According to HSE06 hybrid DFT, Ge(BO3)Cl in P213 has a unit cell volume of 500.4 Å³ and a number of formula units Z of 4. At the GGA-PBEsol level, ordered Cd0.5Zn0.5Se in P3m1 shows a conventional cell volume of 101.0 Å³ and a number of atoms in the cell of 4. At the r2SCAN+rVV10 level, Hg4SeS3 in Pmn21 shows a unit-cell volume of 422.9 Å³ and a number of formula units Z of 2. According to SOGGA11, ordered Mg0.5Hg0.5S in Pmc21 has a unit cell volume of 209.2 Å³ and a number of atoms in the cell of 8.